According to r²SCAN, Mg<sub>6</sub>ZnBi (#38) has an electrons outside the atoms per formula unit of 2.21.